Computed values

CaRuO3 in Cmcm / r2SCAN / n(Ru 4d) per atom summed over filled states: 5.9 / occupied Ru 4d band center relative to the valence band maximum: -3.58 eV / n(O 2p) per atom summed over filled states: 5.0 / occupied O 2p band center relative to the valence band maximum: -4.06 eV